Compound & Space group & System & experiment & Functional & Remark & Result \\
\hline
orthorhombic Ti3BO & Cmcm, #63 & (130) surface & - & PBEsol & - & WF 3.83 eV \\
orthorhombic InAsS3 & Pnma, #62 & - & - & r2SCAN+rVV10 & - & elastic constant C11 47.8 GPa; elastic constant C12 34.6 GPa; elastic constant C13 18.7 GPa; elastic constant C22 92.8 GPa; elastic constant C23 17.1 GPa; elastic constant C33 22.5 GPa \\
Sc3IrO7 & C2221 & - & - & r2SCAN and HSE06 & - & highest longitudinal-optic (LO) polar mode frequency 849 cm-1 \\
monoclinic Ti2Nb6Sn & C2/m, #12 & - & - & r2SCAN & - & absorptive part of the interband relative permittivity at 0.5 eV 115; absorptive part of the interband relative permittivity at 0.75 eV 79; absorptive part of the interband relative permittivity at 1 eV 59; absorptive part of the interband relative permittivity at 1.25 eV 41; absorptive part of the interband relative permittivity at 1.5 eV 33; absorptive part of the interband relative permittivity at 2 eV 25 \\
monoclinic CsMnMo2O8 & C2/m, #12 & - & - & r2SCAN with spin–orbit coupling & - & MAE density 0.65 MJ/m³; magnetic anisotropy energy (MAE) 0.93 meV per magnetic atom \\
monoclinic C14H14ClN3O2 & P2_1, #4 & - & - & r2SCAN+rVV10 & - & average Bader volume of C 9.5 Å3; average Bader volume of H 6.2 Å3; average Bader volume of O 16.1 Å3; average Bader volume of N 12.9 Å3; average Bader volume of Cl 30.9 Å3 \\
rhombohedral Sb2TeS2 & R-3m, #166 & - & - & r2SCAN with spin–orbit coupling & The undoped crystal's own electrons and holes change the coefficient by 10 μV/K or more up to 10¹⁸ per cm³ at 600 K and up to 10¹⁹ at 900 K, and the second set's often at heavier doping and lower temperature too. Those values, of which some even have their sign reversed, hang on the gap, and on giving electrons and holes the same relaxation time. r2SCAN usually makes a gap too narrow. HSE06 gives these bands a gap of 1.08 eV & relaxation-time-normalized electrical conductivity of the undoped crystal parallel to the a axis at 600 K 0.0082 ×10¹⁸ per Ω m s; relaxation-time-normalized electrical conductivity of the undoped crystal parallel to the a axis at 900 K 0.21 ×10¹⁸ per Ω m s; undoped electrical conductivity over relaxation time along the c axis at 600 K 0.0037 ×10¹⁸ per Ω m s; undoped electrical conductivity over relaxation time along the c axis at 900 K 0.092 ×10¹⁸ per Ω m s \\
LaFe & R-3m & - & - & r2SCAN+rVV10 & - & volume scaling exponent of the magnetic moment 0.95; bulk modulus B 24.8 GPa \\
triclinic C20H24N2 & P-1, #2 & - & - & r2SCAN+rVV10 & - & principal component of the electric field gradient at the nitrogen site -8.84 ×10²¹ V/m²; nitrogen electric field gradient (EFG) asymmetry parameter 0.26; magnitude of e²qQ/h at the N site 4.37 MHz; highest zero-field quadrupole resonance frequency of the N nuclei 3.56 MHz \\
orthorhombic MoRh6Zn5 & Cmmm, #65 & - & - & r2SCAN & - & electronic density of states at the Fermi level N(E_F) 0.35 per eV per atom \\
tetragonal ScNiIr2 & P4/mmm, #123 & - & - & r2SCAN & - & unscreened Drude plasma frequency ħω_p 5.96 eV; lowest bare plasma energy over all polarisations 5.06 eV; lowest-energy plasmon 13.06 eV; plasmonic quality factor −ε_1/ε_2 at 633 nm 0.29; total solar absorptance of an opaque surface 33 %; visible transmittance T_vis at a film thickness of 10 nm 17 % \\
tetragonal Ba4Am3O10 & I4/mmm, #139 & - & - & r2SCAN & - & magnitude of the Am spin magnetic moment with spin-orbit coupling 4.42 μ_B; total spin magnetic moment with spin-orbit coupling 14.52 μB per formula unit \\
cubic C(100) contacted by tetragonal Ta2B(001) & - & - & - & r2SCAN+rVV10 with HSE06 band edges & this method failed a lab check: a barrier's change between two metals on one substrate & Schottky barrier height for electrons 4.37 eV; Schottky barrier height for holes 0.931 eV \\
orthorhombic SiAsSe & Pnna, #52 & - & - & HSE06+D3 & - & theoretical smallest direct gap 2.80 eV; theoretical E_gap with SO coupling 2.59 eV; D_calc 4.39 g/cm³; ΔE vs. competing phases -5 meV per atom \\
trigonal ordered Ga0.5Al0.5N & P3m1, #156 & magnesium dopant on a gallium site & - & DD-RSH-CAM & further charges may be stable & ε(0/-) − E_v 0.98 eV; E_c − ε(0/-) 3.89 eV \\
trigonal Nb2C (niobium subcarbide) & P-3m1, #164 & - & - & r2SCAN & - & absorptive part of the interband relative permittivity at 0.5 eV 60; absorptive part of the interband relative permittivity at 0.75 eV 47; absorptive part of the interband relative permittivity at 1 eV 36; absorptive part of the interband relative permittivity at 1.25 eV 28; absorptive part of the interband relative permittivity at 1.5 eV 24; absorptive part of the interband relative permittivity at 2 eV 24 \\
hexagonal Al(IO3)3 (aluminum iodate) & P6_3, #173 & temp. 300 K & - & r2SCAN & - & κ_lat 2.2 W m⁻¹ K⁻¹; lattice thermal conductivity without isotope scattering 2.2 W m⁻¹ K⁻¹; κ_lat (grain size 100 nm) 1.6 W m⁻¹ K⁻¹; lattice component of thermal diffusivity 1.0 mm²/s; C_V/V 2.17 MJ/(m³ K); heat-capacity-weighted mean anharmonic linewidth relative to frequency (%) 1.8 \\
monoclinic SrCoO2F & P2_1/c, #14 & ISPIN = 1 & - & r2SCAN+U & - & theoretical smallest direct gap 3.11 eV \\
CuBSe2 & Pna21 & - & - & r2SCAN & - & mean Cu on-site force constant 84 N/m; mean B on-site force constant 182 N/m; mean Se on-site force constant 200 N/m \\
Eu2Co2GeC & Immm & - & - & r2SCAN & - & volume per atom 18.3 A^3/atom \\
amorphous Ta87Al13 oxide & - & - & - & r2SCAN with HSE06's shift & a learned potential made the glass & theoretical Tauc optical gap 4.715 eV; index of refraction at 633 nm 2.036 \\
monoclinic LaSbO & C2/m, #12 & - & - & r2SCAN & - & magnitude of e²qQ/h at the Sb site 476 MHz; highest zero-field quadrupole resonance frequency of the Sb nuclei 143 MHz; principal component of the electric field gradient at the oxygen site -0.10 ×10²¹ V/m²; magnitude of e²qQ/h at the O site 0.059 MHz; highest zero-field quadrupole resonance frequency of the O nuclei 0.016 MHz \\
orthorhombic V3Cr3Ge2 & Pmm2, #25 & [010]–[001] shear strain: +4.5% & - & PBEsol & - & theoretical E_gap 0.00 eV \\
Ru on top of AlSb(001) & - & - & - & r2SCAN & - & specific interfacial energy 1.15 J m⁻² \\
orthorhombic Zn2GaO2N & Cmc2_1, #36 & magnesium dopant on a gallium site & - & r2SCAN with HSE06 band edges & - & luminescence band width at 300 K for capture of an electron by the defect with charge 0 0.38 eV \\
orthorhombic PdNi2AgSn2 & Cmmm, #65 & under biaxial strain of +0.8% in the (100) plane & - & PET-OMat-S (machine-learned potential) & without LO-TO splitting & maximum zone-center phonon frequency (no LO-TO splitting) 232 cm-1 \\
tetragonal TiAl2Si & I4/mmm, #139 & - & - & HSE06 & - & theoretical E_gap 0.00 eV \\
monoclinic NbN (niobium mononitride) & Cm, #8 & - & NbN (fcc, Fm-3m): resistivity 78 μΩ cm & r2SCAN & - & resistivity ρ at 300 K 80.0 μΩ·cm \\
orthorhombic Mn5Fe & Cmmm, #65 & - & - & r2SCAN & metallic, and in good metals electrons carry most of the heat & Pugh ratio (K/G) 1.40; P-wave velocity V_P 4.83 km/s; transverse speed of sound 2.92 km/s; mean sound velocity v_m 3.23 km/s; Debye characteristic temperature 404 K; minimum lattice thermal conductivity 1.0 W m⁻¹ K⁻¹ \\
tetragonal Cs2NpI5Br & I4mm, #107 & - & - & r2SCAN+rVV10 & - & Np–Br nearest-neighbor distance 2.74 Å; Np–I nearest-neighbor distance 2.98 Å; Cs–I nearest-neighbor distance 4.11 Å \\
triclinic C4H16B2N2 & P-1, #2 & - & - & r2SCAN+rVV10 & - & shear modulus of elasticity 6.7 GPa; Young's modulus of elasticity 16.4 GPa; Poisson's ratio 0.22; D_calc 1.04 g/cm³; bulk modulus B 9.6 GPa; elastic anisotropy index Aᵁ 0.79 \\
cubic Ba3GaO & Pm-3m, #221 & - & - & r2SCAN+rVV10 & - & theoretical E_gap 0.00 eV \\